First-principles data

We ran r²SCAN+rVV10 on Ba3AsI3 (P213) and found that its net magnetic moment μ is 0.00 μ_B/atom.
We ran HSE06 on Ba2HgWO6 (I4/m) and found that its net magnetic moment μ is 0.00 μ_B/atom.